Crystal, Symmetry, Theory, Result
triclinic C22H16N6O10Zn, "P-1, triclinic", r2SCAN+rVV10, nearest-neighbour bond length d(O–H) 0.98 angstrom; nearest-neighbour bond length d(C–H) 1.08 angstrom; nearest-neighbour bond length d(C–O) 1.21 angstrom; nearest-neighbour bond length d(O–N) 1.24 angstrom; nearest-neighbour bond length d(C–N) 1.32 angstrom; shortest C–C bond length 1.38 angstrom
HgGaF6, P-1, r2SCAN meta-GGA, nearest-neighbour bond length d(Ga–F) 1.81 angstrom; nearest-neighbour bond length d(Hg–F) 2.09 angstrom